First-principles data

Formula & Symmetry & Case & Method & Lattice thermal conductivity (k$_L$) [W/m·K] & Phonon thermal conductivity of the isotopically pure crystal [W/m·K] & Lattice contribution to the thermal conductivity with 100 nm grains [W/m·K] & Phonon thermal diffusivity [mm²/s] & C$_V$/V [MJ/(m³ K)] & Heat-capacity-weighted anharmonic linewidth (% of frequency) \\
\hline
MgZn4S5 & P3m1 & at 600 K & r2SCAN meta-GGA & 8.5 & 8.7 & 4.5 & 4.3 & 1.99 & 3.8 \\
YScO$_3$ (yttrium scandate) & P6$_3$cm, #185 & T = 600 K & r2SCAN meta-GGA & 5.8 & 5.8 & 4.2 & 2.0 & 2.90 & 3.8 \\